{"compound": "Cs1 Rb1 Se2", "space_group": "P-62m, hexagonal", "method": "r²SCAN+rVV10", "EFG tensor eigenvalue Vzz for Cs [×10²¹ V/m²]": -0.35, "electric field gradient asymmetry η at the cesium nucleus": 0.72, "absolute value of the nuclear quadrupole coupling constant of cesium [MHz]": 0.029, "position of the highest-frequency peak in the cesium NQR spectrum [MHz]": 0.006, "EFG tensor eigenvalue Vzz for Rb [×10²¹ V/m²]": 0.85, "electric field gradient asymmetry η at the rubidium nucleus": 0.56}
{"compound": "Sc3NiCu2Al3", "space_group": "P-62m", "method": "r2SCAN meta-GGA", "EFG tensor eigenvalue Vzz for Al [×10²¹ V/m²]": 0.54, "electric field gradient asymmetry η at the aluminum nucleus": 0.36, "absolute value of the nuclear quadrupole coupling constant of aluminum [MHz]": 1.91, "position of the highest-frequency peak in the aluminum NQR spectrum [MHz]": 0.561}